Computed values

At the r²SCAN level, Y₃Zn₄Al₂ (space group C2/m) shows a reflectivity (450 nm) of 35 %, a reflectivity (550 nm) of 43 %, a reflectivity (633 nm) of 56 % and a reflectivity (650 nm) of 57 %.

According to r2SCAN+rVV10, Mg₂CdSe₃ (space group Cc) has an energy offset between the first and second valence bands of 0.00 eV.

According to r²SCAN, ScFe3Ge2 (space group P6/mmm) has a plasma frequency ωp of 1.62 eV, a root-mean-square Fermi velocity of 2.74 ×10⁵ m/s, a ρ0 × λ of 55.8 ×10⁻¹⁶ Ω m², a lowest plasma frequency ωp of 1.43 eV, a max. plasma freq. of 1.93 eV and a product of resistivity and electron mean free path along the most favourable axis of 48.1 ×10⁻¹⁶ Ω m².

At the the RPA on formation and cohesion (on r2SCAN's orbitals) level, orthorhombic Ca₂Sn (remark: from white Sn) shows an energy of formation from the elements within the RPA of -0.72 eV atom⁻¹.

At the r2SCAN+rVV10 level, Bi₂Se (space group P3̄m1) shows a shear modulus G of 19.4 GPa, a Young modulus of 49.6 GPa, a Poisson's ratio of 0.27, a ρ of 8.67 g cm⁻³, an inverse volume compressibility of 33.2 GPa and a universal anisotropy index (5G_V/GR + KV/KR − 6) of 2.2.

According to HSE06+D3, Zr2PtS6 (space group P-3m1) has a lowest optical-branch frequency at the BZ center (negative for an imaginary mode) of 21.61 cm^-1.

At the r²SCAN level, CaNi2Al (space group P63/mmc) shows a real relative permittivity (n² − k²) at 633 nm of -3.3 and an Im(ε) at 633 nm of 10.

According to GGA-PBEsol, GeSe2 (space group P-3m1) (remark: doubtful) has a DOS within ~0.4 eV of EF of 0.348 states/eV per atom.

According to r²SCAN, the Mg(2p) photoemission peak of α-PbO2-type MgH₂ (reference: magnesium, in space group 194) has a binding energy EB (E_VBM = 0) of 48.67 eV, a core-electron binding energy shift (ΔCEBE) of -0.83 eV, an initial-state shift of -2.57 eV and a screening contribution to ΔEB of 1.74 eV.

According to MS1, Ba₂LaTaO₆ (space group R3̄) has an average volume per atom of 16.2 A^3/atom.

According to r2SCAN with HSE06 band edges, an oxygen vacancy in Na₈Si₇O₁₈ (space group R3̄m) (site 18h at 0.08 0.92 0.09, in the growth that favours it most) (remark: The perfect crystal gains by a distortion that a defect or a carrier set off in another calculation, so it is probably unstable at 0 K, and these numbers are for the undistorted form) has an E_f(q = +2, EF = E_VBM) of -4.22 eV, an E_f(q = +1, EF = E_VBM) of -1.82 eV, an E_f(q = 0, EF = E_VBM) of 1.60 eV, an E_f(q = -1, EF = E_VBM) of 8.04 eV and an E_f(q = -2, EF = E_VBM) of 15.16 eV.

According to HSE, PmS₂ (space group P2₁/c) (remark: 4f levels left out) has a calculated direct band gap of 1.75 eV.